Calculations on Bi6CoO8(SO4)2 in C2, No. 5 with r2SCAN+U yield a cell volume V (50 atoms) of 725.0 Å³.
With PET-OMat-S (machine-learned potential), we obtain for Mn3Ru3Ge2 in Amm2, No. 38 a unit-cell volume of 216.9 Å³, a number of formula units Z of 2 and a volume per atom of 13.56 Å³.
Calculations on TiNiIn in P6_3/mmc, No. 194 with PBEsol yield a unit cell volume (6 atoms) of 91.66 Å³.
With LDA, we obtain for calcium fluoride in P4_2/mnm, No. 136 a volume of the unit cell (6 atoms) of 91.43 Å³.
With MACE-MPA-0 (machine-learned potential), we obtain for Al2Ga3As5 in R3m, No. 160 a unit cell volume (hexagonal axes) of 705.7 Å³ and a number of formula units Z of 3.
With PBE, we obtain for barium titanium selenide in Amm2, No. 38 a unit-cell volume (Z = 2) of 267.9 Å³.
Calculations on MnIr2Zn in Fm-3m, No. 225 with r2SCAN yield a volume of the unit cell of 217.3 Å³, a number of formula units Z of 4 and a volume per atom of 13.58 Å³.
Calculations on Cd2HgZnSe4 in Cm with Stillinger-Weber (force field) yield a conventional cell volume of 423.8 Å³, a number of formula units Z of 2 and a volume per atom of 26.49 Å³.
Calculations on LuAlSi in I4_1md, No. 109 with r2SCAN yield a unit-cell volume of 230.2 Å³ and a number of formula units Z of 4.
Calculations on zirconium monophosphide in Fm-3m, No. 225 with MS0 yield a unit cell volume (8 atoms) of 147.9 Å³ and a volume per atom of 18.49 Å³.
Calculations on Zr3TiO8 in P1, No. 1 with r2SCAN yield a conventional cell volume of 137.4 Å³ and a number of formula units Z of 1.
Calculations on La2CoAl8 in P4/mmm with r2SCAN yield a unit cell volume (Z = 1) of 216.3 Å³.